Computed values

With WC, we obtain for GeSi₃C₃Sn (space group #156) a DOS near E_F (about ±0.4 eV) of 0.127 states/eV per atom.
With r²SCAN + SOC, we obtain for AuGa5Te8 (space group C2) (remark: The undoped crystal's own electrons and holes change the coefficient by 10 μV/K or more up to 10¹⁸ per cm³ at 300 K, up to 10¹⁹ at 600 K and up to 10²⁰ at 900 K, and the second set's often at heavier doping and lower temperature too. Those values, of which some even have their sign reversed, hang on the gap, and on giving electrons and holes the same relaxation time. r2SCAN usually makes a gap too narrow. HSE06 gives these bands a gap of 0.44 eV) an undoped electrical conductivity over relaxation time along the best-conducting direction at room temperature of 0.10 ×10¹⁸ per Ω m s, an undoped electrical conductivity over relaxation time along the best-conducting direction at 600 K of 0.92 ×10¹⁸ per Ω m s, an undoped electrical conductivity over relaxation time along the best-conducting direction at 900 K of 2.7 ×10¹⁸ per Ω m s, an undoped σ/τ along the second-best conducting axis at room temperature of 0.083 ×10¹⁸ per Ω m s, an undoped σ/τ along the second-best conducting axis at 600 K of 0.80 ×10¹⁸ per Ω m s and an undoped σ/τ along the second-best conducting axis at 900 K of 2.4 ×10¹⁸ per Ω m s.
Calculations on mobile holes (h⁺) in BaSnGe₃O₉ (space group #188) with r²SCAN + SOC yield a S (900 K, doping 1e+18 cm⁻³) of 808 uV/K, a S (900 K, doping 1e+19 cm⁻³) of 609 uV/K, a S (900 K, doping 1e+20 cm⁻³) of 411 uV/K and a S (900 K, doping 1e+21 cm⁻³) of 211 uV/K.
Calculations on C₁₃H₇Cl₂F₄Hg₂NO₂ (space group #4) with r²SCAN+rVV10 yield a distance to the convex hull of 427 meV per atom, a crystal binding energy relative to isolated atoms of 4.68 eV per atom, a density ρ of 3.34 g/cc and a heat of formation with spin-orbit effects included of -0.331 eV per atom.
Calculations on Rh₃Pd (space group #123) with r²SCAN yield an unscreened Drude plasma energy of 7.32 eV, a lowest unscreened intraband plasma energy over electric-field directions of 6.74 eV, a lowest plasmon frequency of 8.65 eV, a quasi-static Q_LSPR (−ε_1/ε_2) at 633 nm of 1.2, a solar absorptance α_s (opaque) of 16 % and a visible light transmittance of a 10 nm film of 12 %.
Calculations on Pd₃C₂ (space group #162) with r²SCAN yield a volume of 13.2 Å^3/atom.
Calculations on chalcopyrite CuInTe₂ with PET-OMAD-S (machine-learned potential) yield a frequency of the lowest Γ-point optical mode (negative values denote imaginary frequencies) of 46.08 1/cm.
Calculations on MnCu₂Zn (space group #123) with HSE06 (remark: doubtful: it includes the strain energy of another functional's geometry) yield a ΔH_f of 0.01 eV per atom.
With r²SCAN, we obtain for FeRuPtAl (space group #216) a d_NN(Fe–Pt) of 2.61 Å, a d_NN(Fe–Ru) of 2.61 Å and a d_NN(Ru–Al) of 2.61 Å.
With r²SCAN+rVV10, we obtain for P-3m1 Ge2Sb2Te5(0001) on P-3m1 CaMg2N2(0001) an interfacial work of separation of 0.50 J m-2, a minimum distance across the interface d_min of 3.03 Å and an interface dipole potential of 0.82 eV.
With r²SCAN+rVV10 shifted to the HSE06 gap, we obtain for CuAlBrCl₃ (space group #1) a RI (long-wavelength limit) of 1.77, an electronic contribution to the dielectric constant of 3.12, a real refractive index (589 nm) of 1.79, an optical anisotropy Δn in the long-wavelength limit of 0.029, a birefringence at a wavelength of 589 nm of 0.032 and a ν_d of 42.
Calculations on C₆H₁₄ClNO₆ (space group #4) with r²SCAN+rVV10 yield an elastic constant C44 of 8.1 GPa, an elastic constant C55 of 10.2 GPa, an elastic constant C66 of 4.8 GPa, an elastic constant C15 of -0.5 GPa, an elastic constant C25 of 1.7 GPa and an elastic constant C35 of 2.0 GPa.